Computed values

Y4AlTe3 (space group Cmmm) | r²SCAN+rVV10 | energy above hull: 39 meV/atom | cohesive energy: 4.87 eV/atom | states at Fermi level: 0.43 per eV per atom | unenhanced Sommerfeld coefficient: 8.08 mJ/(mol K²) | density: 5.51 g/cm³ | formation energy with spin-orbit coupling: -1.284 eV/atom
BaLaAg2 (space group P4/mmm) | DFT (r2SCAN) | energy above hull: 23 meV/atom | cohesive energy: 3.17 eV/atom | states at Fermi level: 1.06 per eV per atom | unenhanced Sommerfeld coefficient: 9.96 mJ/(mol K²) | density: 6.62 g/cm³
tetragonal Ga2 Ni2 Zn1 (space group P4/mbm, #127) | DFT (r2SCAN) | energy above hull: 100 meV/atom | cohesive energy: 3.57 eV/atom | states at Fermi level: 0.21 per eV per atom | unenhanced Sommerfeld coefficient: 2.45 mJ/(mol K²) | density: 8.29 g/cm³
cubic Sc1 Te8 Y6 (space group Fm-3m, #225) | r²SCAN+rVV10 | energy above hull: 24 meV/atom | cohesive energy: 4.94 eV/atom | states at Fermi level: 0.46 per eV per atom | unenhanced Sommerfeld coefficient: 16.4 mJ/(mol K²) | density: 5.85 g/cm³ | formation energy with spin-orbit coupling: -1.578 eV/atom
tetragonal Ir3 Rh1 Si4 Y2 (space group P-4m2, #115) | DFT (r2SCAN) | energy above hull: 0.0 meV/atom | cohesive energy: 6.56 eV/atom | states at Fermi level: 0.37 per eV per atom | unenhanced Sommerfeld coefficient: 8.7 mJ/(mol K²) | density: 9.85 g/cm³ | formation energy with spin-orbit coupling: -1.170 eV/atom
tetragonal Ba1 Ca2 H14 Ti2 (space group I4/mmm, #139) | DFT (r2SCAN) | isochoric heat capacity (50 K): 32 J/(mol K) | isochoric heat capacity (100 K): 76 J/(mol K) | isochoric heat capacity (200 K): 129 J/(mol K) | isochoric heat capacity (298 K): 188 J/(mol K) | isochoric heat capacity (600 K): 336 J/(mol K) | isochoric heat capacity (1000 K): 412 J/(mol K)
monoclinic Ba4 I3 Sb1 (space group P2/c, #13) | r²SCAN+rVV10 | energy above hull: 3 meV/atom | cohesive energy: 3.65 eV/atom | states at Fermi level: 0.49 per eV per atom | unenhanced Sommerfeld coefficient: 9.20 mJ/(mol K²) | density: 5.11 g/cm³ | formation energy with spin-orbit coupling: -1.630 eV/atom
orthorhombic Ge2 Ni8 Pt1 (space group Immm, #71) | DFT (r2SCAN) | energy above hull: 80 meV/atom | cohesive energy: 4.73 eV/atom | states at Fermi level: 0.85 per eV per atom | unenhanced Sommerfeld coefficient: 22.0 mJ/(mol K²) | density: 10.34 g/cm³ | formation energy with spin-orbit coupling: -0.129 eV/atom
hexagonal Ni12 P7 V2 (space group P-6, #174) | DFT (r2SCAN) | energy above hull: 25 meV/atom | cohesive energy: 4.82 eV/atom | states at Fermi level: 0.42 per eV per atom | unenhanced Sommerfeld coefficient: 20.6 mJ/(mol K²) | density: 7.14 g/cm³
trigonal Au1 Bi2 Rh1 (space group P-3m1, #164) | DFT (r2SCAN) | energy above hull: 54 meV/atom | cohesive energy: 3.47 eV/atom | states at Fermi level: 0.57 per eV per atom | unenhanced Sommerfeld coefficient: 5.36 mJ/(mol K²) | density: 12.71 g/cm³ | formation energy with spin-orbit coupling: -0.048 eV/atom
hcp nickel (Ni) (space group P63/mmc, #194), (10-11) surface plane, 7.5 Å thick layer | PBEsol+DMFT | electronic heat capacity coefficient γ: 33.00 mJ/(mol K²)
trigonal Al2 O9 Sr3 Ti1 (space group P-3m1, #164) | DFT (r2SCAN) | energy above hull: 59 meV/atom | cohesive energy: 5.92 eV/atom | states at Fermi level: 0.38 per eV per atom | unenhanced Sommerfeld coefficient: 13.3 mJ/(mol K²) | density: 4.99 g/cm³
SrZnOSe (space group P63mc) | DFT (r2SCAN) | isochoric heat capacity (50 K): 29.2 J/(mol K) | isochoric heat capacity (100 K): 58.4 J/(mol K) | isochoric heat capacity (200 K): 81.6 J/(mol K) | isochoric heat capacity (298 K): 90.0 J/(mol K) | isochoric heat capacity (600 K): 97.2 J/(mol K) | isochoric heat capacity (1000 K): 98.8 J/(mol K)
Ce3Pt3InSn2 (space group Amm2) | DFT (r2SCAN) | energy above hull: 0.0 meV/atom | cohesive energy: 5.32 eV/atom | states at Fermi level: 0.79 per eV per atom | unenhanced Sommerfeld coefficient: 16.74 mJ/(mol K²) | density: 10.83 g/cm³ | formation energy with spin-orbit coupling: -1.097 eV/atom
orthorhombic C3 Nb2 Ti1 (space group Immm, #71) | PBEsol+DMFT | electronic heat capacity coefficient γ: 4.968 mJ/(mol K²)
monoclinic In1 Nb3 Ti1 (space group C2/m, #12) | DFT (r2SCAN) | energy above hull: 85 meV/atom | cohesive energy: 5.31 eV/atom | states at Fermi level: 0.81 per eV per atom | unenhanced Sommerfeld coefficient: 9.50 mJ/(mol K²) | density: 7.93 g/cm³